Computed values

rhombohedral Sb$_{2}$TeS$_{2}$ (R3m)
functional: vdW-DF-cx
unit-cell volume (hexagonal axes, Z = 3): 392.7 Å³
volume per atom: 26.18 Å³

hexagonal CrMoPt$_{6}$ (P-6m2)
functional: r2SCAN
volume of the conventional unit cell: 120.7 Å³
number of formula units Z: 1

monoclinic GeSi$_{2}$C$_{2}$Sn (Cm)
functional: PET-OMat-S (machine-learned potential)
unit cell volume: 184.7 Å³
number of formula units Z: 2

rhombohedral AgCuAl$_{2}$ (R3m)
functional: EAM (force field)
unit-cell volume (hexagonal axes): 188.0 Å³
number of formula units Z: 3
volume per atom: 15.67 Å³